Simulation summary

| Compound | Symmetry | Case | Functional | Remark | Result |
|---|---|---|---|---|---|
| intermetallic Fe₈Co₂InSn | I4/mmm | - | PBEsol | - | lowest optical phonon at the zone centre (negative if imaginary) 113.7 cm⁻¹ |
| scandium gold sulfide (ScAuS₂) | P3m1 | - | HSE06 | - | lowest optical phonon at the zone centre (negative if imaginary) -75.73 cm⁻¹ |
| indium gallium aluminum nitride (InGaAl₂N₄) | C2/m | at 4 gigapascals | HSE06 | - | lowest optical phonon at the zone centre (negative if imaginary) 155.2 cm⁻¹ |
| SrCaNI | P6₃mc | - | r2SCAN | - | lowest optical phonon at the zone centre (negative if imaginary) 49.34 cm⁻¹; mean lattice thermal conductivity at 300 K 2.926 W/(m K); lattice thermal conductivity across the c axis at 300 K 3.312 W/(m K); lattice thermal conductivity along the c axis at 300 K 2.156 W/(m K); mean lattice thermal conductivity at 300 K with a single isotope of each element 2.931 W/(m K) |
| gold phosphide (Au₃P₂) | P4̄m2 | - | MACE-MPA-0 (machine-learned potential) | - | lowest optical phonon at the zone centre (negative if imaginary) 22.59 cm⁻¹ |
| intermetallic PdNi₃Sn₃ | Cm | - | PET-OMat-S (machine-learned potential) | - | lowest optical phonon at the zone centre (negative if imaginary) 61.32 cm⁻¹ |
| hafnium titanium oxide (HfTi₂O) | Cmmm | - | PBEsol | - | lowest optical phonon at the zone centre (negative if imaginary) 155.9 cm⁻¹ |
| tantalum ruthenium silicide (TaRu₅Si₄) | P4/mmm | - | PET-OMat-S (machine-learned potential) | - | lowest optical phonon at the zone centre (negative if imaginary) 39.77 cm⁻¹ |
| yttrium bismuth oxide (Y₂BiO₂) | I4/mmm | (100) plane strained biaxially by +2.4%, remaining dimensions unchanged | r2SCAN | - | lowest optical phonon at the zone centre (negative if imaginary) 45.14 cm⁻¹ |
| calcium lanthanum titanium oxide (CaLa₂TiO₆) | R3 | - | SevenNet-l3i5 (machine-learned potential) | - | lowest optical phonon at the zone centre (negative if imaginary) 92.78 cm⁻¹ |
| KAlC₂O₆ | R3̄ | - | vdW-DF2 | - | lowest optical phonon at the zone centre (negative if imaginary) 136.8 cm⁻¹ |
| Sn₃Si₄C₃ | R3m | +2% (0001) biaxial strain | r2SCAN | doubtful: the k-mesh, or the interpolation on it, may be too coarse | lowest optical phonon at the zone centre (negative if imaginary) 43.78 cm⁻¹ |